[r²SCAN] KN3 (C2/m): volume of the conventional unit cell = 133.6 Å³, number of atoms in the cell = 8
[revPBE] 2H-metallic silver: volume of the conventional unit cell (2 atoms) = 36.50 Å³
[HSE06+D3] spinel cadmium thiochromite (remark: D3 may have made this false): volume of the conventional unit cell (Z = 8) = 1045 Å³
[r²SCAN] rock-salt LiCl (Fm-3m): volume of the conventional unit cell = 133.6 Å³, number of formula units Z = 4, volume per atom = 16.71 Å³